Crystal & Symmetry & Theory & Remark & Result & measured \\
\hline
Ga$_{2}$Mo$_{4}$O$_{9}$ & P$\bar{3}$c1 & r2SCAN+U & - & largest local moment 1.69 μ_B; energy advantage of parallel spin alignment over the best alternative arrangement -428 meV per magnetic atom & - \\
Mn4Fe3Sb3 & P-3m1 & r2SCAN+rVV10 & - & largest local moment 3.87 μ_B; magnetization 0.00 T; magnitude of the spin polarisation of the Fermi-level density of states 5 %; energy advantage of parallel spin alignment over the best alternative arrangement -18 meV per magnetic atom & - \\
LaO$_{12}$Ti$_{7}$ & Pca2$_{1}$ & r2SCAN+U & - & largest local moment 0.75 μ_B; magnetization 0.35 T; energy advantage of parallel spin alignment over the best alternative arrangement 4 meV per magnetic atom & - \\
vivianite (Fe$_{3}$(PO$_{4}$)$_{2}$·8H$_{2}$O) & - & r2SCAN+U+rVV10 & the magnetic order is undecided & largest local moment 3.49 μ_B; magnetization 0.16 T; energy advantage of parallel spin alignment over the best alternative arrangement -3 meV per magnetic atom & ordered moment = 4 μB (for Fe) \\
CuO$_{24}$Sr$_{8}$W$_{3}$Y$_{4}$ & P$\bar{1}$ & r2SCAN+U+rVV10 & - & largest local moment 0.70 μ_B; magnetization 0.00 T; energy advantage of parallel spin alignment over the best alternative arrangement -8 meV per magnetic atom & - \\
GaIr$_{2}$Mn$_{4}$Os & Pmm2 & r²SCAN & - & largest local moment 3.69 μ_B; magnetization 0.84 T; magnitude of the spin polarisation of the Fermi-level density of states 24 %; energy advantage of parallel spin alignment over the best alternative arrangement -207 meV per magnetic atom & - \\
Co$_{4}$GaMn$_{3}$ & I4/mmm & r²SCAN & - & largest local moment 3.12 μ_B; magnetization 1.55 T; magnitude of the spin polarisation of the Fermi-level density of states 72 % & - \\
Ir$_{5}$Mn$_{3}$ & Cmmm & r²SCAN & - & largest local moment 3.52 μ_B; magnetization 0.22 T; magnitude of the spin polarisation of the Fermi-level density of states 49 %; energy advantage of parallel spin alignment over the best alternative arrangement -201 meV per magnetic atom & - \\
La$_{2}$O$_{5}$V & Pnma & r2SCAN+U & the magnetic order is undecided & largest local moment 0.74 μ_B; magnetization 0.00 T; energy advantage of parallel spin alignment over the best alternative arrangement 0.0 meV per magnetic atom & - \\
Fe6Ni5Rh & Cmmm & r²SCAN & - & largest local moment 3.04 μ_B; magnetization 1.81 T; magnitude of the spin polarisation of the Fermi-level density of states 57 %; energy advantage of parallel spin alignment over the best alternative arrangement 35 meV per magnetic atom & - \\
Fe$_{2}$GaO$_{6}$Rb$_{3}$ & P2$_{1}$ & r²SCAN & - & largest local moment 3.57 μ_B; magnetization 0.00 T; energy advantage of parallel spin alignment over the best alternative arrangement -417 meV per magnetic atom & - \\
CrIn$_{2}$Te$_{6}$ & C2/c & r2SCAN+rVV10 & - & largest local moment 3.18 μ_B; magnetization 0.00 T; energy advantage of parallel spin alignment over the best alternative arrangement -2 meV per magnetic atom & - \\